Simulation summary

crystal	space group	case	functional	remark	result
RbAu	Pm-3m	-	r²SCAN shifted to the HSE06 gap	-	RI (long-wavelength limit) 2.53; optical dielectric constant 6.42; refractive index at 589 nm 3.35; photon energy at which the direct absorption coefficient reaches 1 μm⁻¹ 1.83 eV; calculated absorption onset energy minus bandgap 1.52 eV; photon energy at which the direct absorption coefficient reaches 10 μm⁻¹ 2.14 eV
Rh3RuO8	Immm	double counting: fixed, bands: r2scan, kelvin: 600	r²SCAN+DMFT at 600 K with a fixed double counting	-	magnetic-ion contribution to the states at the poorer edge of the DMFT gap (0 if there is no gap or a wide band sets it) 0.00 %
CaMg2Rh	Pnma	(010) facet, 3.9 Å film	HISS	-	calculated electronic band gap 0.00 eV
La6In2Ge	P-62m	-	r²SCAN	-	NN La–Ge separation 3.18 Å; NN La–In separation 3.30 Å
Sr2CrO4Cl	Pbcm	-	r²SCAN+U	-	11 component of the elastic stiffness tensor in Voigt notation 110 GPa; 12 component of the elastic stiffness tensor in Voigt notation 29.8 GPa; 13 component of the elastic stiffness tensor in Voigt notation 13.5 GPa; 22 component of the elastic stiffness tensor in Voigt notation 116 GPa; 23 component of the elastic stiffness tensor in Voigt notation 34.0 GPa; 33 component of the elastic stiffness tensor in Voigt notation 109 GPa
BiMnSe2I	C2/m	-	r²SCAN+rVV10	-	EFG V_zz (Bi) -28.6 ×10²¹ V/m²; (V_xx − V_yy)/V_zz at the Bi site 0.14; abs(C_Q) for Bi 291 MHz; highest zero-field quadrupole resonance frequency of the Bi nuclei 48.5 MHz; EFG V_zz (I) -17.8 ×10²¹ V/m²; (V_xx − V_yy)/V_zz at the I site 0.00
Bi2O2(SO3)	P1	electrons	HSE06+SOC	-	maximum PF/τ at 300 K 3.9 ×10¹⁰ W/(m K² s); maximum PF/τ at 600 K 11 ×10¹⁰ W/(m K² s); maximum PF/τ at 900 K 20 ×10¹⁰ W/(m K² s)
Mg3HfZr2N6	C2/m	-	r²SCAN	-	u_rms(Mg) along a at 298 K 0.072 Å; RMS atomic displacement (Mg, b axis, 298 K) 0.077 Å; r.m.s. amplitude of thermal vibration of Mg along the c-axis at T = 298 K 0.071 Å; u_rms(Hf) along a at 298 K 0.057 Å; RMS atomic displacement (Hf, b axis, 298 K) 0.051 Å; r.m.s. amplitude of thermal vibration of Hf along the c-axis at T = 298 K 0.058 Å
ZrTiMoPt	F-43m	-	r²SCAN	-	average Bader volume of Zr 12.9 Å^3; average Bader volume of Ti 10.2 Å^3; average Bader volume of Mo 20.0 Å^3; average Bader volume of Pt 24.2 Å^3
Ba2Au6AgZn	C2/m	-	MACE-MPA-0 (machine-learned potential)	doubtful; without LO-TO splitting	top zone-centre optical mode 234 cm^-1
LaY4Rh5	P4/mmm	-	r²SCAN	-	NN Y–Rh separation 2.94 Å; NN La–Rh separation 3.10 Å
SrW3	Pm-3n	-	r²SCAN	-	magnetization M 0.00 μB per atom
cubic Rb2S(111)/cubic SrTiO3(100), lattice match 2	-	-	r²SCAN+rVV10	-	ideal work of separation 0.436 J/m^2; smallest cross-interface atomic separation 2.45 Å; interface dipole (ID) -2.19 eV
Ba2Al3Sn	Pmm2	-	vdW-DF-C09	-	electronic density of states near the Fermi level (within about 0.2 eV) 0.536 states/eV per atom
CaV4O4(PO4)4	P-1	-	r²SCAN+U	-	electron effective mass at 10° from [110] 1.6 m0; electron effective mass at 10° from [1−10] 3.1 m0; conduction-band effective mass at 5° from the normal to the (001) plane 31 m0
V2Sn3S10	C2/m	isolated sheet, 1 layer	r²SCAN+D3(BJ)	-	energy of cleavage 0.34 J/m^2